Simulation summary

formula  symmetry  functional  result
Rb3UTe4  P2/c  r²SCAN+rVV10  hole mass (at 8° from the normal to the bc plane) 8.9 m_e; hole mass (along b) 9.0 m_e; hole mass (at 8° from c) 13 m_e
CsWOBr4  C2  r²SCAN+U+rVV10  hole mass (along a) 1.2 m_e; hole mass (along b) 11 m_e; hole mass (normal to the ab plane) 41 m_e
Nb8O3(PO4)(P2O7)7  P1  DFT-r2SCAN  hole mass (along a) 3.1 m_e; hole mass (along [01−1]) 15 m_e
Na3GeSe3  P21/c  r²SCAN+rVV10  hole mass (at 15° from a) 0.61 m_e; hole mass (along b) 1.6 m_e; hole mass (at 15° from the normal to the ab plane) 2.5 m_e
UO2(H2PO2)2·H2O  P21/c  r²SCAN+rVV10  hole mass (at 5° from the normal to the ab plane) 3.3 m_e; hole mass (along b) 5.3 m_e; hole mass (at 5° from a) 6.0 m_e
beta-Ba3Ge4  P42/mnm  DFT-r2SCAN  hole mass (in the ab plane) 1.2 m_e; hole mass (along c) 2.1 m_e
monoclinic SiAs  -  r²SCAN+rVV10  hole mass (along a) 0.32 m_e; hole mass (along b) 0.83 m_e; hole mass (normal to the ab plane) 8.7 m_e
RbBiNb2O7  Pmc21  DFT-r2SCAN  hole mass (along b) 5.5 m_e; hole mass (along c) 5.8 m_e
HoI2Br  C2/m  r²SCAN+rVV10  hole mass (at 4° from [101]) 0.57 m_e; hole mass (at 5° from [10−1]) 1.9 m_e; hole mass (along b) 1.9 m_e
Rb2SeS2  Cmc21  r²SCAN+rVV10  hole mass (along c) 2.4 m_e; hole mass (along b) 3.9 m_e; hole mass (along a) 5.0 m_e
Li8Mn2Fe2O11  P1  r²SCAN+U  hole mass (along b) 6.0 m_e
K4ZrTe4  P42/nmc  r²SCAN+rVV10  hole mass (in the ab plane) 2.1 m_e; hole mass (along c) 3.6 m_e